Computed values

Calculations on monoclinic Ti2GaSiN5 in P2_1/m with r2SCAN yield a formation energy of -1.25 eV/atom.